r²SCAN+U gives Ti<sub>8</sub>Nb<sub>3</sub>SbO<sub>26</sub> (P2/m, #10) a net magnetic moment per formula unit of 0.00 μB.
LDA gives CoPt<sub>3</sub> (C2/m, #12) a net magnetic moment per formula unit of 2.72 μB.